We ran r2SCAN+U+rVV10 on NaSrFe2Cl8 (C2/m) and found that its net magnetic moment μ is 0.8 μB per atom. When the point defect Hf_Y in amorphous Y–O (40 at.% Y and 60 at.% O) (site average) is calculated with hybrid DFT (HSE06) (remark: this method missed its lab check; a learned potential made the glass; only 1 of 6 sites gave a value), the E_vert(-1→0) referenced to the valence band maximum is 2.92 eV and the -1 → 0 charge transition level below the conduction band bottom, atoms fixed in the relaxed structure of charge state -1 is 2.18 eV.